YTlS2 (space group R-3m) by PET-OMAD-S (machine-learned potential) -> entropy at 298.15 K 158.16 J/(mol K)
LaCsS2 (space group #166) by PET-OMAD-S (machine-learned potential) -> entropy at 298.15 K 167.40 J/(mol K)
AlB2-type ZrB2, 7.5 GPa by DFT (PBEsol) -> entropy at 298.15 K 33.54 J/(mol K) [experiment: ZrB2 (P6/mmm) at ambient pressure: standard entropy = 35.94 J/(mol K) (single crystal, 298.15 K, adiabatic calorimetry)]
BiSr2 (space group #139) by PET-OMAD-S (machine-learned potential) -> entropy at 298.15 K 151.50 J/(mol K)
LiKSe (space group #129) by PET-OMAD-S (machine-learned potential) -> entropy at 298.15 K 103.71 J/(mol K)
LiBeAs (space group P4/nmm) by PET-OMAD-S (machine-learned potential) -> entropy at 298.15 K 68.04 J/(mol K)
Ca2Sb (space group #139) by PET-OMAD-S (machine-learned potential) -> entropy at 298.15 K 117.54 J/(mol K)
ordered Sn0.25Si0.25Ge0.5 (space group #115) by DFT (PBEsol) -> entropy at 298.15 K 32.10 J/(mol K)
LaScO3 (space group P-6m2) by PET-OMAD-S (machine-learned potential) -> entropy at 298.15 K 115.55 J/(mol K)
alpha-AlF3 by DFT (PBEsol) -> entropy at 298.15 K 68.52 J/(mol K), long-wavelength refractive index (mean over directions) 1.407, birefringence (extraordinary less ordinary index) 0.001 [experiment: standard entropy = 66.4 J/(mol K) (hexagonal, 298 K), refractive index = 1.38 (average index)]
ordered W0.25Mo0.75 (space group #123) by PET-OMAD-S (machine-learned potential) -> entropy at 298.15 K 30.07 J/(mol K)
Hf2ZrC3 (space group P-3m1) by DFT (PBEsol) -> entropy at 298.15 K 110.58 J/(mol K)
Y2ScGaN4 (space group R-3m) by PET-OMAD-S (machine-learned potential) -> entropy at 298.15 K 164.08 J/(mol K)
AlB2-type YB2, 8 GPa by PET-OMAD-S (machine-learned potential) -> entropy at 298.15 K 43.26 J/(mol K)
hexagonal close-packed Os by DFT (PBEsol) -> entropy at 298.15 K 31.72 J/(mol K) [experiment: standard entropy = 32.7 J/(mol K) (298 K)]
LaI (space group #194) by DFT (PBEsol) -> entropy at 298.15 K 89.48 J/(mol K)